Calculated properties

compound, symmetry, system, method, remark, result
Mo3Hf2Si4 (100), P21/c, 12.5 Å thick layer, r2SCAN, -, mean distance to the nearest neighbour 2.516 Å; distance between the film's outermost nuclei 11.55 Å; shortest distance between two atoms 2.429 Å
Au2YTe3, C2/m, -, r2SCAN+rVV10, -, field gradient Vzz (Y) -2.56 ×10²¹ V/m²; field gradient's asymmetry (Y) 0.31
Cs2LiMnCl6, Fm-3m, -, r2SCAN, -, volume 26 Å³/atom
non-crystalline Hf0.54Ti0.24Zr0.22O2, -, -, r2SCAN+rVV10, a learned potential made the glass, harmonic heat capacity (100 K) 0.136 J/(g K); harmonic heat capacity (150 K) 0.212 J/(g K); harmonic heat capacity (200 K) 0.272 J/(g K); harmonic heat capacity (250 K) 0.317 J/(g K); harmonic heat capacity (300 K) 0.350 J/(g K); harmonic heat capacity (400 K) 0.392 J/(g K)
zinc-blende GeSi, F-43m, -, HSE06 + SOC, -, undoped Seebeck coefficient (600 K) -71 μV/K; undoped Seebeck coefficient (900 K) -39 μV/K
ZrSiO4, I41/amd, "He diffusing interstitially, zircon-type, net charge 0", HSE06, -, migration barrier (along [0 0 1]) 0.05 eV
Dy4AsS3, Pm-3m, -, isotropic Eliashberg theory in r2SCAN, -, "superconducting temperature by isotropic Eliashberg theory in r2SCAN, with any correction for spin-orbit coupling 1.0 K"
Cu3Na2RbAs2, R-3m, -, r2SCAN, -, energy above hull 0.0 meV/atom; cohesive energy 2.94 eV/atom; density 4.54 g/cm³
Ag2CuRhCl6, P1, -, r2SCAN+rVV10, -, field gradient Vzz (Cu) 3.19 ×10²¹ V/m²; field gradient's asymmetry (Cu) 0.03; quadrupole coupling size (Cu) 17.0 MHz; highest NQR line (Cu) 8.50 MHz; field gradient Vzz (Rh) -2.24 ×10²¹ V/m²; field gradient's asymmetry (Rh) 0.36
Rb2In2Te6O16, P-1, "N_O defect, 2i site at (0.23, 0.57, 0.73)", r2SCAN with HSE06 band edges, -, transition level above valence band (+3/+2) 0.65 eV; transition level below conduction band (+3/+2) 3.66 eV; transition level above valence band (0/-1) 1.39 eV; transition level below conduction band (0/-1) 2.91 eV
Rb2TiWN4, I-4, +2% biaxial strain in the (001) plane, r2SCAN, -, electron effective mass 0.56 m_e
CdMg2O3, Cc, -, r2SCAN, -, energy above hull 126 meV/atom; cohesive energy 4.44 eV/atom; density 4.40 g/cm³
Ni5O8, R-3m, -, r2SCAN+U, -, rms displacement along one axis at 298 K (Ni) 0.059 Å; rms displacement along one axis at 298 K (O) 0.068 Å
NaMnAsO7C, P21, -, r2SCAN+U, -, electron density of states mass 4.8 m_e; effective density of conduction states at 300 K 2.6e+20 per cm³; distance to the next conduction band of its spin 0.06 eV; hole mass 14 m_e; hole density of states mass 11 m_e; effective density of valence states at 300 K 8.7e+20 per cm³
Cr2Cs3Cl9, P63/mmc, at a temperature of 300 K, r2SCAN+U+rVV10, -, lattice thermal conductivity 0.73 W/(m K); isotopically pure lattice thermal conductivity 0.74 W/(m K); lattice thermal conductivity in 100 nm grains 0.60 W/(m K); lattice thermal diffusivity 0.53 mm²/s; isochoric heat capacity 1.38 MJ/(m³ K); heat capacity weighted anharmonic linewidth percent of frequency 4.2
ZnFe2V3O11, P-1, -, r2SCAN+U, -, density 4.03 g/cm³; energy above competing phases 18 meV/atom
C2H2N6, P21/c, O_N defect, the study of a defect in HSE06 (on r2SCAN+rVV10's structures), -, "dopant donor level below the conduction-band bottom, by HSE06 2.59 eV; defect's acceptor level by HSE06, above the valence-band top 2.19 eV; defect's deepest level by HSE06, from the nearer band edge 2.16 eV"
monoclinic ZrO2, P21/c, Ge on Zr's site next to Y on Zr's site, r2SCAN, -, transition level above valence band (0/-1) 0.32 eV; transition level above valence band (-1/-3) 3.29 eV
Zn2Ag4MgCa, R-3m, -, r2SCAN, -, absorption of a small sphere in water (400 to 700 nm) 27 μm²/μm³; absorption of a small sphere in water (700 to 1350 nm) 1.8 μm²/μm³
Al2BeSiN4 (230), Pc, -, r2SCAN, may be polar, surface energy 2.3 J/m2
NiBF5, C2/c, "O_F defect (site 1 of 3), 1 out of 20", r2SCAN, not the ground state, substitution energy 2.9 eV
non-crystalline As0.29Ge0.28Te0.23Se0.2, -, -, r2SCAN+rVV10, a learned potential made the glass; this method failed its lab check; its conductivities tend to be low, Allen-Feldman thermal conductivity (100 K) 0.136 W/(m K); Allen-Feldman thermal conductivity (150 K) 0.143 W/(m K); Allen-Feldman thermal conductivity (200 K) 0.147 W/(m K); Allen-Feldman thermal conductivity (250 K) 0.148 W/(m K); Allen-Feldman thermal conductivity (400 K) 0.150 W/(m K); Allen-Feldman thermal conductivity (500 K) 0.150 W/(m K)
SbI2F6, P-1, -, r2SCAN+rVV10, -, nearest neighbours (Sb–F) 1.88 Å; nearest neighbours (I–I) 2.60 Å
RbCdPuBr6, P-31c, -, HSE06, -, computed band gap 3.5 eV